Computed values

1. Sc<sub>6</sub>Zn<sub>5</sub>Si (space group Cmmm): HISS volume of the conventional unit cell (24 atoms) 442.1 Å³
2. CdZn3SSe3 (space group P3m1): Stillinger-Weber (force field) volume of the conventional unit cell 185.6 Å³, number of atoms in the cell 8
3. SrY<sub>4</sub>Se<sub>5</sub> (space group R-3m): DFT (PBEsol) volume of the conventional unit cell (hexagonal axes, Z = 3) 724.2 Å³
4. NdCoSi4 (space group Cmmm): DFT (PBE) volume of the conventional unit cell 426.5 Å³, number of atoms in the cell 24
5. BaAuAg (space group C2/m): r2SCAN meta-GGA volume of the conventional unit cell 346.2 Å³, number of atoms in the cell 12
6. InGaAlN<sub>3</sub> (space group Cm): DFT (PBEsol) volume of the conventional unit cell 146.9 Å³, number of formula units Z 2
7. InGa<sub>2</sub>P<sub>3</sub> (space group P3m1): DFT (PBEsol) volume of the conventional unit cell 261.6 Å³, number of atoms in the cell 12
8. Ta<sub>2</sub>HfC<sub>3</sub> (space group I4/mmm): DFT (PBE) volume of the conventional unit cell (12 atoms) 139.6 Å³